First-principles data

LaSbS₃ (space group Pnma, no. 62)
functional: r²SCAN
unit cell volume (20 atoms): 501.6 Å³
volume per atom: 25.08 Å³

Ba₄AgZr₃O₁₂ (space group Im3̄m, no. 229)
functional: r²SCAN
unit cell volume: 584.8 Å³
number of formula units Z: 2
volume per atom: 14.62 Å³

Sc4InN5 (space group C2/m)
functional: PET-MAD-S 1.6 (machine-learned potential)
unit cell volume (20 atoms): 231.2 Å³
volume per atom: 11.56 Å³

holmium nitride (space group Fm3̄m, no. 225)
functional: OFR2
unit cell volume (8 atoms): 112.8 Å³
volume per atom: 14.10 Å³

BaPd₃Cu₂ (space group P6/mmm, no. 191)
functional: GGA-PBEsol
unit cell volume (6 atoms): 105.6 Å³
volume per atom: 17.60 Å³

Fe₂Ir₂Pd₃ (space group R3m, no. 160)
functional: r²SCAN
remark: doubtful
unit cell volume (hexagonal axes): 295.4 Å³
number of formula units Z: 3

delta-molybdenum mononitride (space group P6₃mc, no. 186)
functional: GGA-PBEsol
unit cell volume: 157.3 Å³
number of formula units Z: 8

CdCl2 (space group Pnnm)
functional: PET-OMat-S (machine-learned potential)
unit cell volume: 156.8 Å³
number of formula units Z: 2

NaNbS₃ (space group Amm2, no. 38)
functional: GGA-PBEsol
unit cell volume: 220.6 Å³
number of formula units Z: 2

CoRh₃Fe₂Ga₂ (space group Fmmm, no. 69)
functional: MACE-MPA-0 (machine-learned potential)
unit cell volume: 430.9 Å³
number of atoms in the cell: 32
volume per atom: 13.47 Å³

KNaPdS₂ (space group Cmc2₁, no. 36)
functional: r²SCAN
unit cell volume: 446.6 Å³
number of formula units Z: 4
volume per atom: 22.33 Å³

CdBeO₂ (space group P4̄2₁m, no. 113)
functional: r²SCAN
unit cell volume (Z = 20): 812.0 Å³

rock salt niobium monocarbide
functional: r2SCAN+rVV10
unit cell volume (8 atoms): 89.60 Å³

Na2CaF4 (space group I41/amd)
functional: r²SCAN
unit cell volume (Z = 4): 359.0 Å³

ordered Ga₀.₈Al₀.₂As (space group I4̄, no. 82)
functional: GFN1-xTB (tight binding)
unit cell volume: 471.0 Å³
number of atoms in the cell: 20

Ca₅SSe₄ (space group Immm, no. 71)
functional: PET-OMAD-S (machine-learned potential)
unit cell volume: 492.8 Å³
number of formula units Z: 2

Ca₂AsI (space group R3̄m, no. 166)
functional: r2SCAN+rVV10
unit cell volume (hexagonal axes): 365.2 Å³
number of atoms in the cell: 12

CuAu-ordered GaP₀.₅As₀.₅ (space group P4̄m2, no. 115)
functional: GFN1-xTB (tight binding)
unit cell volume: 92.69 Å³
number of atoms in the cell: 4
volume per atom: 23.17 Å³

Fe5Co6Ga (space group Immm)
functional: r²SCAN
unit cell volume: 275.5 Å³
number of formula units Z: 2
volume per atom: 11.48 Å³

Mg3Sc4Ru (space group P4/mmm)
functional: SevenNet-l3i5 (machine-learned potential)
unit cell volume: 173.8 Å³
number of formula units Z: 1
volume per atom: 21.73 Å³

rock salt lanthanum phosphide (space group Fm3̄m, no. 225)
functional: GGA-PBEsol
unit cell volume (8 atoms): 213.5 Å³

NaCl-type silver chloride
functional: PET-OMat-S (machine-learned potential)
unit cell volume: 175.9 Å³
number of atoms in the cell: 8
volume per atom: 21.98 Å³

hexagonal Sb₂Te (space group P3̄m1, no. 164)
functional: r2SCAN+rVV10
unit cell volume (9 atoms): 286.1 Å³

PdNiSn (space group P2₁/m, no. 11)
functional: GGA-PBEsol
unit cell volume (6 atoms): 91.63 Å³
volume per atom: 15.27 Å³

NiCoFe2Se8 (space group P-1)
functional: r2SCAN+rVV10
unit cell volume: 199.2 Å³
number of formula units Z: 1
volume per atom: 16.60 Å³

B2 ScRh (space group Pm-3m)
functional: r²SCAN
unit cell volume (Z = 1): 33.08 Å³

NaMg₂Zn₂Sb₃ (space group R3̄m, no. 166)
functional: r2SCAN+rVV10
unit cell volume (hexagonal axes, Z = 3): 628.6 Å³

GeHf₅N₈ (space group Pm, no. 6)
functional: GGA-PBE
unit cell volume: 218.4 Å³
number of atoms in the cell: 14

LaNiInRuO6 (space group P2/c)
functional: r2SCAN+U
unit cell volume (40 atoms): 470.4 Å³

La₂YTaO₇ (space group Cmcm, no. 63)
functional: r²SCAN
unit cell volume (44 atoms): 642.8 Å³

rorisite (CaFCl) (space group P4/nmm)
functional: r²SCAN
unit cell volume: 102.7 Å³
number of formula units Z: 2

GaAl3P4 (space group Cm)
functional: r2SCAN+rVV10
unit cell volume: 326.1 Å³
number of atoms in the cell: 16